Simulation summary

Formula  Symmetry  System  Theory  Remark  Result  measured
LaAl2GaN4  Pmm2  -  r²SCAN  -  hole effective mass (harmonic mean over directions) 0.999 m₀  -
Sc$_{5}$FePd$_{4}$  P4/mmm, tetragonal  -  LDA (VWN)  -  D(E) averaged from about 0.2 eV below to about 0.2 eV above E$_{F}$ 0.566 states/eV per atom  -
Cs$_{2}$RbHgCl$_{5}$  Cmc2$_{1}$, orthorhombic  -  r2SCAN+rVV10  -  E_above_hull 43 meV atom⁻¹; cohesive energy of the solid 2.90 eV atom⁻¹; calculated density 4.02 g/cm3; spin-orbit-corrected formation energy per atom -1.824 eV atom⁻¹  -
CuNpO2(TeO3)2  P-1  -  r2SCAN+U+rVV10  -  V$_{zz}$(Cu) -11.2 ×10²¹ V/m²; EFG asymmetry parameter η at the Cu site 0.19; modulus of the copper nuclear quadrupole coupling e²Qq/h 59.4 MHz; highest-frequency Cu NQR line 29.9 MHz; V$_{zz}$(Te) -47.4 ×10²¹ V/m²; EFG asymmetry parameter η at the Te site 0.22  -
BaAg$_{2}$GeS$_{4}$  I$\bar{4}$2m, tetragonal  -  r2SCAN with spin–orbit coupling  -  r²SCAN bandgap including SOC 1.04 eV  band gap 2.12 eV (tetragonal)
CsH$_{2}$TeCl$_{8}$  P$\bar{1}$, triclinic  -  r2SCAN+rVV10  -  enthalpy of formation -0.97 eV atom⁻¹  -
(101)-oriented AgFe(SO$_{4}$)$_{2}$ surface  C2/m, monoclinic  top layer O, then O and 2 O  r2SCAN+U  -  on-site magnetic moment μ of the outermost Fe atoms 3.92 Bohr magnetons  -
baddeleyite (zirconia)  -  $\mathrm{Ge_{Zr}}$-$\mathrm{Ga_{Zr}}$ associate  r²SCAN  the host may rearrange around Ga_Zr–Ge_Zr(+1); a level of Ga_Zr–Ge_Zr may be missing  (0/+) thermodynamic transition level above the valence band edge 0.02 eV  -
CuC$_{2}$O$_{2}$N$_{2}$H$_{10}$Cl$_{2}$  P$\bar{1}$, triclinic  -  r2SCAN+rVV10  -  rate of change of the top mode's frequency with pressure -3.4 cm-1/GPa; γ$_{i}$ of the highest-frequency mode -0.02; lowest Grüneisen parameter among modes from 50 cm-1 upward -0.04; incompressibility 21 GPa  -
MnGa2PuO8  Cmmm  -  r²SCAN  -  magnetisation μ$_{0M}$ 0.45 T  -
MgZn7O8  P3m1  -  strained cells' levels (r2SCAN, without spin-orbit coupling)  -  deformation potential constant for holes 1.7 eV  -
Heusler FeCo$_{2}$Ge  -  -3% biaxial strain in the (110) plane, other dimensions held  SOGGA  doubtful: the average over energy may be far from the value at the Fermi level itself, and can even change the other way  D(E) averaged from about 0.2 eV below to about 0.2 eV above E$_{F}$ 1.227 states/eV per atom  -
KCd(NO$_{2}$)$_{3}$  R3, rhombohedral  -  r²SCAN  -  V$_{zz}$(K) -0.26 ×10²¹ V/m²; EFG asymmetry parameter η at the K site 0.00; modulus of the potassium nuclear quadrupole coupling e²Qq/h 0.386 MHz; highest-frequency K NQR line 0.193 MHz; V$_{zz}$(Cd) -2.13 ×10²¹ V/m²; EFG asymmetry parameter η at the Cd site 0.00  -
Fe$_{2}$NiPt  I4/mmm, tetragonal  -  r²SCAN  -  enthalpy of formation -0.24 eV atom⁻¹  -
Hf$_{2}$Ni$_{3}$Si$_{4}$  Cmce, orthorhombic  -  r²SCAN  -  plasma frequency ω$_{p}$ 3.15 eV; √⟨v_F²⟩ 3.87 ×10⁵ m/s; resistivity–mean free path product (ρλ) 20.4 ×10⁻¹⁶ Ω m²; smallest intraband plasma frequency 2.27 eV; largest intraband plasma frequency 3.71 eV; resistivity × MFP along the best axis 14.5 ×10⁻¹⁶ Ω m²  -
alpha-NbO2  I41/a  -  HSE  -  compression modulus 242 GPa  bulk modulus 235 GPa
zirconium trisulfide  Cmcm, orthorhombic  -  HSE06 with spin–orbit coupling  -  thermopower of the undoped material at 900 K assuming DOS-proportional scattering -866 uV/K  -
BaCa2ZnSe4  Cmcm  -  r2SCAN+rVV10  -  modulus of the calcium nuclear quadrupole coupling e²Qq/h 1.27 MHz; highest-frequency Ca NQR line 0.272 MHz; V$_{zz}$(Zn) -1.95 ×10²¹ V/m²; EFG asymmetry parameter η at the Zn site 0.47; modulus of the zinc nuclear quadrupole coupling e²Qq/h 5.74 MHz; highest-frequency Zn NQR line 1.66 MHz  -
Y$_{6}$Ga$_{2}$S$_{3}$  C2/m, monoclinic  -  r²SCAN  -  S 3p orbital occupancy per atom 4.6; mean energy of the filled sulfur 3p states measured from the Fermi level -4.90 eV  -
Pt$_{2}$CuIn  P4/mmm, tetragonal  -  r²SCAN  -  vibrational Helmholtz energy A$_{vib}$ at 50 K 22 meV atom⁻¹; vibrational Helmholtz energy A$_{vib}$ at 100 K 17 meV atom⁻¹; vibrational Helmholtz energy A$_{vib}$ at 200 K -8 meV atom⁻¹; vibrational Helmholtz energy A$_{vib}$ at 298 K -44 meV atom⁻¹; vibrational Helmholtz energy A$_{vib}$ at 600 K -199 meV atom⁻¹; vibrational Helmholtz energy A$_{vib}$ at 1000 K -465 meV atom⁻¹  -
Hf4RhPd3  Pm  -  r²SCAN  -  density of states at the Fermi energy including spin-orbit interaction 0.70 per eV per atom  -
ordered Mg$_{0.0625}$Hg$_{0.5}$Cd$_{0.4375}$O  C2/m, monoclinic  -  HSE  -  V/N 16.2 Å³/atom  -
Dy$_{4}$Mg$_{2}$ZrSiO$_{12}$  P$\bar{1}$, triclinic  -  r²SCAN  -  compression modulus 174 GPa  -
zinc oxide (11$\bar{2}$0) (wurtzite structure) with a ruthenium(0001) overlayer  -  -  r2SCAN+rVV10 with HSE06 band edges  -  electron injection barrier 0.262 eV  Ru on ZnO: Schottky barrier for electrons 0.76 eV (film)
La3Pt2Ga3  Cmcm  -  r²SCAN  -  Bader partial charge averaged over La sites 1.51 e; Bader partial charge averaged over Pt sites -1.54 e; Bader partial charge averaged over Ga sites -0.48 e  -
LaYSbTe  R3m, rhombohedral  $\mathrm{Mn_{Sb}}$ defect, 1 in 7  DFT-LDA  -  D(E) averaged from about 0.4 eV below to about 0.4 eV above E$_{F}$ 0.470 states/eV per atom  -
Ba(OH)Br·2H$_{2}$O  P4/nmm, tetragonal  -  r2SCAN+rVV10  -  computed energy gap 5.42 eV  -
Tl3Br7Cl  Cm  -  r2SCAN+rVV10  -  barycentre of the filled part of the Cl 3p band referenced to the valence band edge E$_{v}$ -3.24 eV  -
Co$_{6}$Ga$_{2}$Al  C2/m, monoclinic  -  r²SCAN  -  V/N 11.8 Å³/atom  -
KNa$_{2}$AsO$_{4}$  I$\bar{4}$2m, tetragonal  -  r2SCAN with spin–orbit coupling  -  spin-splitting energy ΔE (VB) 1 meV; spin-splitting energy ΔE (CB) 0.00 meV  -
CaLaMg$_{2}$  P4/mmm, tetragonal  -  r²SCAN  -  Ca 3d projected DOS at the Fermi level (states/eV per Ca atom) 0.35; La 5d projected DOS at the Fermi level (states/eV per La atom) 1.15; La 4f projected DOS at the Fermi level (states/eV per La atom) 0.088  -
Pd5Se  Cmmm  -  r²SCAN  -  computed energy gap 0.00 eV  -